Calculated properties

Rb4 Te16 Zr3 [C2/c, #15] | HSE06 | calculated electronic band gap 1.52 eV
InGa4P5 [R3m] | PET-MAD-S 1.6+D3(BJ) (machine-learned potential) | lowest Γ-point phonon frequency excluding acoustic modes (imaginary reported as negative) 46.88 cm^-1 | average κ$_{L}$ at 300 K 42.16 W m-1 K-1 | phonon thermal conductivity κ$_{ph}$ in the plane normal to c at 300 K 49.55 W m-1 K-1 | c-axis κ$_{lat}$ at 300 K 27.39 W m-1 K-1 | mean κ$_{lat}$ of the monoisotopic crystal at T = 300 K 44.49 W m-1 K-1
Mn4Ir2GaSi [P-4m2] | r²SCAN | distance between the nearest iridium and silicon atoms 2.60 Å | distance between the nearest manganese and iridium atoms 2.60 Å | Mn–Mn nearest-neighbor distance 2.63 Å | distance between the nearest manganese and gallium atoms 2.66 Å
As1 Cl6 Cu1 Rb1 [C2, #5] | r2SCAN+U+rVV10 | spontaneous magnetization 0.046 T
S5 Se1 Y5 [C2/m, #12] | r²SCAN | real part of the relative permittivity at 633 nm -1.3 | ε″(633 nm) 1.3
Rb3Ag2NiCl9 [P-3m1] | r2SCAN+U+rVV10 | Cl 3p PDOS per atom integrated over occupied states 5.6 | barycentre of the filled part of the Cl 3p band referenced to the Fermi energy -2.34 eV
Au7 Ca3 Si4 [C2/m, #12] | r²SCAN | Au 5d PDOS per atom integrated over occupied states 9.7 | barycentre of the filled part of the Au 5d band referenced to the Fermi energy -5.18 eV | Si 3p PDOS per atom integrated over occupied states 3.4 | barycentre of the filled part of the Si 3p band referenced to the Fermi energy -3.50 eV
Al1 Ca1 O6 Sc1 Si1 [P2$_{1}$/c, #14] | r²SCAN | mean atomic volume 11.7 Å^3/atom
LiRhO2 [Fd-3m] | r²SCAN | electron Fröhlich coupling constant 2.18 | electron polaron binding energy 121 meV | m*$_{pol}$ (electron) 1.9 m0 | hole polaron coupling constant (Froehlich alpha) 4.15 | polaron binding energy for holes 237 meV | polaron effective mass m$_{p}$* (holes) 12 m0
C12H14Br2N2Zn [C2/c] | r2SCAN+rVV10 shifted to the HSE06 gap | refractive index extrapolated to infinite wavelength 1.77 | optical dielectric constant 3.15 | index of refraction n for 589 nm light 1.81 | long-wavelength birefringence 0.154 | birefringence at a wavelength of 589 nm 0.171 | ν$_{d}$ 26
Be1 H6 Li4 [Cc, #9] | r²SCAN | formation enthalpy -0.38 eV atom⁻¹
O3-NaRhO$_{2}$ [R$\bar{3}$m, #166], nitrogen at the oxygen position (NO), under the most favorable growth conditions for the defect | r2SCAN with HSE06 band edges | formation energy in the -1 charge state with the Fermi level at the valence band maximum 3.40 eV
Mg1 Pt3 [I4/mmm, #139] | r²SCAN | reflectance at 450 nm 62 % | reflectance at 550 nm 66 % | reflectance at 633 nm 63 % | reflectance at 650 nm 63 %
Hf2 Mg3 Sc2 [Cmmm, #65] | r²SCAN | Hf–Hf nearest-neighbor distance 2.77 Å | Mg–Mg nearest-neighbor distance 3.11 Å | Sc–Sc nearest-neighbor distance 3.11 Å
S2 Se4 W3 [P$\bar{6}$m2, #187], fluorine at the selenium position (FSe), 2g site at (0, 0, 0.4) | r2SCAN+rVV10 with HSE06 band edges (remark: further charges may be stable; The perfect crystal gains by a distortion that a defect or a carrier set off in another calculation, so it is probably unstable at 0 K, and these numbers are for the undistorted form) | N$_{unpaired}$ (q = +1) 0.00 | N$_{unpaired}$ (q = 0) 1
CaLa2ScTe4 [P2/m] | r2SCAN+rVV10 | absolute value of the nuclear quadrupole coupling constant of scandium 0.908 MHz | highest-frequency Sc NQR line 0.189 MHz